Simulation summary

When MnCoGa in I4mm is calculated with rMS-RPBEl, the volume of the unit cell (Z = 2) is 77.09 Å³.
When Lu2NBi in P4/nmm is calculated with r2SCAN+SOC, the unit cell volume is 173.5 Å³ and the number of formula units Z is 2.
When BiSbTe3 in P2/m is calculated with r2SCAN+rVV10, the volume of the conventional unit cell (Z = 2) is 341.6 Å³ and the volume per atom is 34.16 Å³.
When Zr4C3N in R-3m is calculated with DFT-PBE, the volume of the unit cell (hexagonal axes) is 311.5 Å³, the number of atoms in the cell is 24 and the volume per atom is 12.98 Å³.